TaZrCGe in P-6m2 | MACE-MPA-0 (machine-learned potential) | unit cell volume: 121.5 Å³ | number of formula units Z: 2
Ni7Al in Fm-3m, #225 | r2SCAN meta-GGA | unit cell volume: 344.0 Å³ | number of formula units Z: 4
AgMnO2 in C2/m | PET-OMat-S (machine-learned potential) (remark: not the ground state) | unit cell volume (Z = 2): 105.5 Å³
Co4GeSi in P-6m2 | MACE-MPA-0 (machine-learned potential) | unit cell volume: 67.51 Å³ | number of formula units Z: 1
Si3Ge7C2 in Cm | optB86b-vdW | unit cell volume: 447.0 Å³ | number of formula units Z: 2
In2GaNSb2 in P-4m2, #115 | r2SCAN meta-GGA | unit cell volume: 305.8 Å³ | number of formula units Z: 2 | volume per atom: 25.48 Å³
RbBe3ZnPAs2 in Pmm2, #25 | PBEsol+D3(BJ)+U | unit cell volume: 136.1 Å³ | number of atoms in the cell: 8
NiMo2O6 in Pbcn, #60 | r2SCAN+U | unit cell volume: 392.0 Å³ | number of formula units Z: 4
ScMg2TaO6 in Fm-3m, #225 | vdW-DF-C09 | unit cell volume: 499.0 Å³ | number of formula units Z: 4
TaReS2Se2 in R3m, #160 | PBE+D3(BJ) | unit cell volume (hexagonal axes): 337.2 Å³ | number of atoms in the cell: 18
SrLiP in P63/mmc, #194 | DFT (PBEsol) | unit cell volume (6 atoms): 129.4 Å³
ZrTe2 in P-3m1, #164 | PBE+D3(BJ) | unit cell volume: 85.08 Å³ | number of atoms in the cell: 3 | volume per atom: 28.36 Å³
Ba6SrCa2Zn3 in Cmm2, #35 | r2SCAN meta-GGA | unit cell volume: 1062 Å³ | number of formula units Z: 2
Ti6O in P-31c, #163 | r2SCAN meta-GGA | unit cell volume: 213.1 Å³ | number of atoms in the cell: 14
tetragonal GeO2 | DFT (PBE) | unit cell volume: 58.65 Å³ | number of atoms in the cell: 6
Mg4LaCd in P4/mmm, #123 | HSE06 hybrid DFT | unit cell volume (6 atoms): 149.7 Å³